Simulation summary

- Ca2Cu2Ga (Immm): r²SCAN heat capacity at constant volume (50 K) 44.0 J/(mol K), heat capacity at constant volume (100 K) 90.0 J/(mol K), heat capacity at constant volume (200 K) 114.5 J/(mol K), heat capacity at constant volume (298 K) 120.0 J/(mol K), heat capacity at constant volume (600 K) 123.5 J/(mol K), heat capacity at constant volume (1000 K) 124.5 J/(mol K)
- PtP$_2$ (Pnnm): r²SCAN heat capacity at constant volume (50 K) 8.7 J/(mol K), heat capacity at constant volume (100 K) 25.5 J/(mol K), heat capacity at constant volume (200 K) 50.7 J/(mol K), heat capacity at constant volume (298 K) 61.8 J/(mol K), heat capacity at constant volume (600 K) 71.1 J/(mol K), heat capacity at constant volume (1000 K) 73.5 J/(mol K)